{"formula": "AuInSeTe", "sg": "R3m", "xc": "GGA-PBE", "volume of the conventional unit cell (hexagonal axes, 12 atoms) [Å³]": 388.0}
{"formula": "Zn2PSe4", "sg": "I-42m", "xc": "SevenNet-l3i5 (machine-learned potential)", "cell volume V (Z = 2) [Å³]": 344.3}
{"formula": "HfZrO2", "sg": "P31m", "xc": "r²SCAN", "unit cell volume [Å³]": 151.9, "number of formula units Z": 3, "volume per atom [Å³]": 12.66}
{"formula": "Mo2CuRh", "sg": "P4/mmm", "xc": "PET-MAD-S 1.6 (machine-learned potential)", "unit cell volume [Å³]": 56.13, "number of atoms in the cell": 4}
{"formula": "Mn2SeTe", "sg": "Pmmn", "xc": "GGA-PBEsol", "remark": "not the ground state", "unit cell volume [Å³]": 157.6, "number of formula units Z": 2, "volume per atom [Å³]": 19.70}
{"formula": "antiperovskite Na3TeH", "xc": "r²SCAN", "unit cell volume (5 atoms) [Å³]": 105.1}
{"formula": "HfO(CO3)", "sg": "Pbca", "xc": "r²SCAN+rVV10", "unit cell volume (Z = 8) [Å³]": 498.7}
{"formula": "monoclinic ruthenium tetraphosphide", "xc": "r²SCAN", "unit cell volume [Å³]": 155.0, "number of atoms in the cell": 10}